VReS4 in Pmma
functional: r2SCAN+rVV10
cell volume per atom: 17.3 Å³/atom

Sr2Pd4InSb3 in P-4m2
functional: DFT (r2SCAN)
unscreened free-electron (Drude) plasma energy: 4.61 eV
unscreened plasma energy (minimum over polarisation directions): 3.86 eV
first (lowest) plasmon energy: 12.22 eV
−ε1/ε2 at 633 nm: 0.62
solar absorptivity of the opaque material: 40 %
daylight transmittance of a 10 nm film: 49 %

La4YAg5 in P4/mmm
functional: DFT (r2SCAN)
interband contribution to ε2 at 3 eV: 7.1
interband contribution to ε2 at 5 eV: 5.0

SrMg2N2(0001)/Ge(111) heterojunction
functional: r2SCAN+rVV10 with HSE06 band edges
valence band lineup (SrMg2N2 measured from Ge): -1.12 eV
conduction band lineup (SrMg2N2 measured from Ge): 1.16 eV